crystal & symmetry & theory & volume V from ML-potential-only geometry optimization [Å3/atom] & formation energy from geometry optimization with a machine learning interatomic potential alone [eV/atom] & distance to the convex hull for the structure optimised solely with a machine-learnt potential [meV atom⁻¹] \\
\hline
TiCuLa$_{2}$O$_{6}$ & P2$_{1}$/c & a learned potential, which relaxed it where DFT didn't & 12.15 & -3.118 & -6 \\
Be$_{4}$Ni$_{2}$Ti & I4/mmm & a learned potential, which relaxed it where DFT didn't & 9.83 & -0.251 & 123 \\
Hf3Ta2N7 & C2/m & a learned potential, which relaxed it where DFT didn't & 13.05 & -1.412 & 105 \\
Rh$_{3}$S$_{4}$ & C2/m & the learned potential PET-MAD, at its own relaxed structure and not DFT's & 16.22 & -0.563 & 63 \\
AlNi$_{3}$Eu$_{2}$ & P6$_{3}$/mmc & the learned potential PET-OMATPES, at its own relaxed structure and not DFT's & 16.93 & -0.274 & 43 \\
Tl$_{7}$Cs & R-3m & a learned potential, which relaxed it where DFT didn't & 32.30 & -0.016 & 51 \\
NiCuLa$_{2}$O$_{5}$ & C2/m & a learned potential, which relaxed it where DFT didn't & 12.78 & -2.498 & 52 \\
PbZrRh$_{2}$ & Fm-3m & a learned potential, which relaxed it where DFT didn't & 17.25 & -0.552 & 76 \\